Calculated properties

| Formula | Space group | Functional | Work of adhesion to Ag(111) (r2SCAN+rVV10) [J/m^2] |
|---|---|---|---|
| smithsonite (ZnCO₃) | R-3c, rhombohedral | r²SCAN+rVV10 | 0.49 |